First-principles data

[r²SCAN+rVV10] P43212 Y2Ge2O7(001) on Pn-3m Ag2O(100): shortest interfacial contact distance = 2.11 Å
[r²SCAN] Hf2ZrNiPd3As4 (space group Pm): Pd 4d PDOS per atom integrated over occupied states = 9.2, occupied Pd 4d band center relative to the Fermi level = -3.88 eV, As 4s PDOS per atom integrated over occupied states = 1.5, occupied As 4s band center relative to the Fermi level = -12.12 eV, As 4p PDOS per atom integrated over occupied states = 3.7, occupied As 4p band center relative to the Fermi level = -4.25 eV
[r²SCAN+rVV10 with HSE06 band edges] Hg2GeSiAs4 (space group I-4), Co on Ge's site, in the growth that favours it most (remark: further charges may be stable): formation energy for EF in the middle of the band gap = 1.92 eV
[r²SCAN+rVV10] CdC5ONH5Cl2 (space group No. 15): hole effective mass at 7° from the a* axis = 1.6 m₀, hole effective mass along the b axis = 17 m₀, hole effective mass at 7° from the c axis = 25 m₀
[r²SCAN+rVV10] C16H10N2O3 (space group No. 2): density of states effective mass for electrons = 8.1 m₀, effective DOS Nc (T = 300 K) = 5.7e+20 cm^-3, energy separation between the two lowest conduction bands = 0.00 eV, effective mass of holes = 4.4 m₀, DOS effective mass m*_DOS (holes) = 5.3 m₀, effective density of states in the valence band at 300 K = 3.1e+20 cm^-3
[r²SCAN] LaSc3Se6 (space group No. 11): 44 component of the elastic stiffness tensor in Voigt notation = 40.1 GPa, 55 component of the elastic stiffness tensor in Voigt notation = 32.2 GPa, 66 component of the elastic stiffness tensor in Voigt notation = 30.1 GPa, 15 component of the elastic stiffness tensor in Voigt notation = 9.8 GPa, 25 component of the elastic stiffness tensor in Voigt notation = 0.8 GPa, 35 component of the elastic stiffness tensor in Voigt notation = -8.3 GPa
[r²SCAN+rVV10 with HSE06 band edges] La3CuGeSe7 (space group No. 173), selenium-site vacancy, 6c position, (x, y, z) = (0.1, 0.58, 0.26), growth chemical potentials minimizing the defect's E_form (remark: further charges may be stable): E_form at the VBM (q = +2) = 0.16 eV, E_form at the VBM (q = +1) = 0.80 eV, E_form at the VBM (q = 0) = 1.06 eV
[r²SCAN] LaAl3Ge2 (space group No. 194): imaginary part of the interband dielectric function at 3 eV = 18, imaginary part of the interband dielectric function at 5 eV = 7.2
[HSE] Lu2MoO6 (space group C2/c): enthalpy of formation = -2.96 eV atom⁻¹
[r²SCAN] Ti3MoPt (space group No. 63): ⟨q_Bader⟩(Ti) = 1.02 e, ⟨q_Bader⟩(Mo) = -0.85 e, ⟨q_Bader⟩(Pt) = -2.23 e
[r²SCAN] Co2Al9 (space group No. 14), at 600 kelvin: cubic anharmonic force as a percentage of the harmonic force at classical thermal displacements = 22, four-phonon scattering as a percentage of all scattering of heat-carrying phonons = 9, coherences' conductivity κC as a percentage of total lattice thermal conductivity = 25
[r²SCAN with HSE06 band edges] LiTiF5 (space group C2/c), S on F's site, site 4e at 0 0.93 0.25 (remark: further charges may be stable): PL FWHM (300 K, hole capture, initial charge -1) = 0.79 eV
[r²SCAN] CaBe2Ge2-type NdNi2As2: plasma frequency = 3.91 eV, rms band velocity at the Fermi level = 5.42 ×10⁵ m/s, ρ0λ product = 18.4 ×10⁻¹⁶ Ω m², ωp,min = 3.09 eV, highest plasma frequency ωp in any direction = 4.26 eV, best-axis ρλ = 15.1 ×10⁻¹⁶ Ω m²
[r²SCAN+rVV10] Sr2AgBi (space group No. 225): incompressibility = 36 GPa
[r²SCAN] TlVO2F2 (space group P21/m): O 2p PDOS per atom integrated over occupied states = 4.7, O 2p-band center vs. VBM (occupied states) = -2.38 eV, F 2p PDOS per atom integrated over occupied states = 5.5, F 2p-band center vs. VBM (occupied states) = -3.29 eV
[r²SCAN+rVV10] Ca6Sb3O2 (space group No. 139): incompressibility = 54 GPa
[evGW0@r²SCAN] gamma-InSe, under 1.5 GPa: computed Eg = 1.36 eV [experiment: InSe (γ, R3m) at ambient pressure: band gap = 1.25 eV (single crystal, 298 K, PL peak energy, exfoliated multilayer flake about 20 nm thick, photoluminescence)]
[HSE] PdAgN2 (space group No. 194): mean atomic volume = 12.4 Å³ per atom
[r²SCAN] Hf2V3Mo (space group R-3m): worst-axis resistivity scaling figure of merit ρ0 × λ = 12.4 ×10⁻¹⁶ Ω m², current spin polarization = 2 %
[r²SCAN] SrSiN2 (space group No. 64): density of states effective mass for electrons = 0.71 m₀, effective DOS Nc (T = 300 K) = 1.5e+19 cm^-3, energy separation between the two lowest conduction bands = 0.42 eV, effective mass of holes = 0.97 m₀, DOS effective mass m*_DOS (holes) = 1.4 m₀, effective density of states in the valence band at 300 K = 4e+19 cm^-3
[r²SCAN+U+rVV10] TlNiSbCl6 (space group No. 149): energy above hull (E_hull) = 65 meV/atom, density = 3.84 g/cc, energy of formation including the spin-orbit interaction = -0.975 eV atom⁻¹
[r²SCAN] Sc2S3 (space group No. 12): incompressibility = 61 GPa
[r²SCAN] HfCd2In (space group No. 123): hafnium 5d density of states at the Fermi energy per eV per hafnium atom = 0.87, cadmium 4d density of states at the Fermi energy per eV per cadmium atom = 0.010, indium 5s density of states at the Fermi energy per eV per indium atom = 0.006, indium 5p density of states at the Fermi energy per eV per indium atom = 0.15
[HSE06+BSE] Cs2RbKCl2F2 (space group No. 10): exciton binding energy (lowest direct state) = 1.454 eV, lowest optically allowed excitonic transition energy = 5.069 eV, refractive index n at 589 nm with electron-hole interaction = 1.620
[r²SCAN] Sc4RhIr (space group No. 15): mean atomic volume = 20.5 Å³ per atom
[r²SCAN+rVV10] CrTa2Se6 (space group No. 12): ⟨q_Bader⟩(Cr) = 1.21 e, ⟨q_Bader⟩(Ta) = 1.83 e, ⟨q_Bader⟩(Se) = -0.81 e
[r²SCAN with HSE06 band edges] Cu on ZnO(000-1) (remark: this method failed its lab check): electron injection barrier = 0.39 eV, hole injection barrier = 2.11 eV [experiment: Cu on ZnO: Schottky barrier for electrons = 0.45 eV (300 K, n-type; average where reported values spread)]
[r²SCAN] Hf2Si0.25Ni0.75 (space group No. 140), configurationally random alloy: mean atomic volume = 18.0 Å³ per atom
[the study of a defect (r²SCAN, against HSE06's band edges)] A-La2O3, interstitial bromine: defect formation energy E_f (EF at midgap, most favorable chemical potentials) = 4.40 eV, interstitial formation energy at mid-gap (elemental reference) = 3.07 eV
[r²SCAN] Sr3PtP4 (space group Immm): imaginary part of the interband dielectric function at 0.5 eV = 6.3, imaginary part of the interband dielectric function at 0.75 eV = 4.2, imaginary part of the interband dielectric function at 1 eV = 2.5, imaginary part of the interband dielectric function at 1.25 eV = 2.1, imaginary part of the interband dielectric function at 1.5 eV = 3.1, imaginary part of the interband dielectric function at 2 eV = 14
[r²SCAN] SrGe(BO3)2 (space group No. 148): energy above hull (E_hull) = 14 meV/atom, cohesion energy = 6.10 eV atom⁻¹, density = 4.26 g/cc
[HSE] TiCu5As (space group No. 123), in the TiNi5As lattice: DOS within ~0.2 eV of EF = 0.422 states/eV per atom